1. HgSO4 (F-43m): SevenNet-l3i5 (machine-learned potential) unit-cell volume 631.7 Å³, number of atoms in the cell 24, volume per atom 26.32 Å³
2. Sc6C2Se3S (C2/m): r2SCAN unit-cell volume 413.3 Å³, number of formula units Z 2
3. WGeC2 (P-4m2): PBE unit-cell volume (4 atoms) 52.37 Å³
4. ZnPtAs2 (R3m): PBE unit-cell volume (hexagonal axes, Z = 3) 271.6 Å³, volume per atom 22.63 Å³
5. Y3Ni4Ge4 (Immm): PBE unit-cell volume 371.6 Å³, number of formula units Z 2
6. Zn4SnSiO8 (I-4): SevenNet-0 (machine-learned potential) unit-cell volume 362.2 Å³, number of formula units Z 2
7. Ga3AlN2As2 (Pm): MACE-MPA-0 (machine-learned potential) unit-cell volume 134.7 Å³, number of formula units Z 1
8. ordered Zr0.75Ti0.25Se2 (Cmmm): PBEsol unit-cell volume 596.6 Å³, number of atoms in the cell 24, volume per atom 24.86 Å³
9. Cu2O (Pn-3m): revPBE unit-cell volume (Z = 2) 82.42 Å³
10. NbWCr2N2 (P4/nmm): PBE unit-cell volume (12 atoms) 131.9 Å³
11. Hf3ZrO8 (Amm2): PBEsol unit-cell volume 262.7 Å³, number of formula units Z 2
12. MgNi(TeO3)2 (C2/c): r²SCAN+U unit-cell volume (40 atoms) 496.8 Å³